r2SCAN gives cubic Cu7Ni (Fm-3m, cubic) a strongest Raman line efficiency of 0 ×10⁻⁹ per cm per sr and a total Raman efficiency of 0 ×10⁻⁹ per cm per sr.